DFT results

Task: estimate the r2SCAN result for Ta<sub>3</sub>V [Fm-3m].
Answer: unit cell volume (16 atoms) 271.7 Å³

Q: What does PET-OMat-S (machine-learned potential) give for CIn<sub>2</sub>Ni<sub>6</sub> [Fm-3m]?
A: The cell volume V is 436.1 Å³ and the number of formula units Z is 4.

Q: What does r2SCAN give for Ir<sub>2</sub>Ru [Cmcm]?
A: The conventional cell volume (Z = 4) is 167.8 Å³ and the volume per atom is 13.98 Å³.

Task: estimate the optB88-vdW result for PbB<sub>4</sub>O<sub>7</sub> (lead tetraborate) [Pmn2<sub>1</sub>].
Answer: cell volume V 208.8 Å³ and number of atoms in the cell 24